InNbTa2 (P4/mmm) | OFR2 | formation energy from the elements 0.00 eV/atom
monoclinic K3FeC6N6 (P21/c) | r²SCAN | Weiss temperature 0.18 K; vs lab value: K3FeC6N6 (phase not stated): Curie-Weiss temperature = -57 K
Ag4SrBa3 (Pm) | r²SCAN | ρλ product along the least favorable axis 33.6 ×10⁻¹⁶ Ω m²
ZnMg4S2Te2Se (Cm) | r²SCAN | electron band mass 0.23 mₑ
CoMnCaSi2 (I-4m2) | r²SCAN | spectral reflectance R(λ) at 450 nm 43 % | spectral reflectance R(λ) at 550 nm 50 % | spectral reflectance R(λ) at 633 nm 47 % | spectral reflectance R(λ) at 650 nm 46 %
Ir3Hf2Mg2 (R-3m) | r²SCAN (remark: metallic, and in good metals electrons carry most of the heat) | Pugh's ratio B/G 2.41 | longitudinal acoustic velocity 4.07 km s⁻¹ | shear wave velocity 2.10 km s⁻¹ | average sound velocity 2.36 km s⁻¹ | θ_D 266 K | minimum lattice thermal conductivity 0.66 W/(m K)
MnF4 (I41md) | r²SCAN+U | elastic shear modulus 22 GPa | Young's modulus 58 GPa
SnPtSe (P213), gap: HSE06, wavelength: 589, thickness: 500 | r²SCAN+rVV10 with independent particles and HSE06's gap, at long wavelengths | independent-particle refractive index in the long-wavelength limit 4.47 | long-wavelength birefringence in the independent-particle approximation 0.000
amorphous 83ZrO2-9HfO2-8TiO2 (mol%) | r²SCAN+rVV10 (remark: a learned potential made the glass) | mass per unit volume 5.633 g cm⁻³ | Young's modulus 121.979 GPa | mean cation coordination number 6.385 | average bond length 2.114 Å | E_form -3.623 eV/atom
CdPb2S3 (Immm), under biaxial strain of +1.5% in the (001) plane | r²SCAN | lowest ω_opt(Γ) (< 0 if imaginary) -64.74 cm-1 | average high-frequency dielectric constant 11.41 | directionally averaged long-wavelength refractive index 3.378
chalcopyrite MgGeAs2, antimony-on-germanium substitution | HSE | (+1/0) defect level above the top of the valence band 1.39 eV | (+1/0) defect level below the bottom of the conduction band 0.14 eV
AlLiTe2O8 (C2/m) | r²SCAN+D3(BJ) | formation energy from the elements -1.54 eV/atom
ZnCdO2 (R3m), neutral missing zinc atom (site 2 of 2), 32-atom simulation cell, with respect to the elemental phases | r²SCAN | E_form 5.81 eV
Li4P2S6 (P-3m1), oxygen-on-sulfur substitution, 6i, frac. coords. 0.11 0.89 0.74, growth conditions minimizing the defect's E_form | r²SCAN with HSE06 band edges (remark: further charges may be stable) | formation energy (charge +1, Fermi level at VBM) 0.55 eV | formation energy (charge 0, Fermi level at VBM) 0.72 eV
Mn3CrFe3Co4Si5 (R3m) | MACE-MPA-0 (machine-learned potential) | Θ_D (elastic) 570.1 K
RuN2O2F4 (C2/m) | optB86b-vdW | formation energy from the elements -0.94 eV/atom
C5H3BrN2S (P21/c) | r²SCAN+rVV10 | minimum hydrogen–nitrogen bond distance d_min 1.04 Å | minimum carbon–hydrogen bond distance d_min 1.08 Å | minimum carbon–nitrogen bond distance d_min 1.33 Å | C–C nearest-neighbor distance 1.37 Å | minimum carbon–sulfur bond distance d_min 1.73 Å | minimum carbon–bromine bond distance d_min 1.87 Å
Sc5SiSe4 (I4/m) | r²SCAN | spectral reflectance R(λ) at 450 nm 32 % | spectral reflectance R(λ) at 550 nm 32 % | spectral reflectance R(λ) at 633 nm 26 % | spectral reflectance R(λ) at 650 nm 25 %
SrCa(CO3)2 (Pmc21), Li on Ca's site | r²SCAN with HSE06 band edges (remark: further charges may be stable) | PL FWHM (300 K, electron capture, initial charge 0) 0.74 eV
Ca2TaIr4Ge3 (P-4m2) | r²SCAN | V_zz at the Ca nucleus -0.31 ×10²¹ V/m² | EFG asymmetry parameter η at the Ca site 0.71 | magnitude of C_Q(Ca) 0.304 MHz | highest NQR transition frequency for Ca 0.062 MHz | EFG asymmetry parameter η at the Ta site 0.00
PtNb2Se2S4 (C2/m) | r²SCAN+rVV10 | 44 component of the elastic stiffness tensor in Voigt notation 28.4 GPa | 55 component of the elastic stiffness tensor in Voigt notation 18.5 GPa | 66 component of the elastic stiffness tensor in Voigt notation 8.7 GPa | 15 component of the elastic stiffness tensor in Voigt notation 3.8 GPa | 25 component of the elastic stiffness tensor in Voigt notation 4.8 GPa | 35 component of the elastic stiffness tensor in Voigt notation 22.5 GPa
Pt6WMg (Fm-3m) | r²SCAN | average atomic basin volume of magnesium from Bader analysis 4.9 Å3 | average atomic basin volume of tungsten from Bader analysis 12.9 Å3 | average atomic basin volume of platinum from Bader analysis 17.2 Å3
CdSe (R3m) | r²SCAN | cell parameter a 4.339 Å | unit-cell edge length c 63.72 Å | crystal density 5.507 g cm⁻³ | avg. NN distance r_NN 2.656 Å; vs lab value: CdSe (P63mc): density = 5.66 g/cm³
La5AlS4 (I4/m) | r²SCAN+rVV10 | bulk elastic modulus 73 GPa
PtMg2Sr (Cmcm), neutral missing magnesium atom, Mg-rich conditions | r²SCAN | unrelaxed defect formation energy 1.53 eV | net magnetic moment change Δμ 0.0 μB
NbW2TiO8, (010)-oriented slab, thickness t ≈ 10 Å (ordered-cell indices), S substitution at the outermost O sites | HSE | DOS within ~0.2 eV of E_F 0.314 states/eV per atom
VO (Pmmn), (121) surface | r²SCAN | γ_surf 1.94 J/m^2
Co3Ho2Si5 (C2/c) | r²SCAN | 46 component of the elastic stiffness tensor in Voigt notation -5.4 GPa
AlCo7La12 (R-3) | r²SCAN | magnetization M 0.00 μB/atom
CuFeSe4 (P2/m) | r²SCAN | 46 component of the elastic stiffness tensor in Voigt notation -1.2 GPa
periclase (MgO), complex of a fluorine-on-oxygen substitution and a nitrogen-on-oxygen substitution | r²SCAN | (+2/+1) defect level above the top of the valence band -0.03 eV | (+1/0) defect level above the top of the valence band 1.31 eV
GaInP2 (P-4m2), superlattice, 4/4 stacking | r²SCAN | cell volume per atom 22.9 Å3/atom